YCu9Ga2 (I41/amd) / r2SCAN / unit-cell volume: 652.3 Å³ / number of formula units Z: 4
tetragonal ordered Sn0.5Si0.5Sb (P4/mmm) / PBEsol / cell volume (4 atoms): 93.18 Å³
Fr3HBr2 (P-3m1) / r2SCAN / unit cell volume (6 atoms): 277.5 Å³
Ti3MoAl2 (P-3m1) / PBEsol / conventional cell volume: 93.73 Å³ / number of atoms in the cell: 6
SiC (P-6m2) / PBE / cell volume (2 atoms): 18.27 Å³
tetragonal ScPb2SbO6 (P4/mmm) / CHGNet 0.3.0 (machine-learned potential) / volume of the unit cell: 138.1 Å³ / number of atoms in the cell: 10
tetragonal BaY2Bi2O (P4/mmm) / r2SCAN+rVV10 / volume of the conventional unit cell: 175.0 Å³ / number of atoms in the cell: 6
orthorhombic PdSi4 (Ccce) / PBEsol / cell volume V: 300.6 Å³ / number of atoms in the cell: 20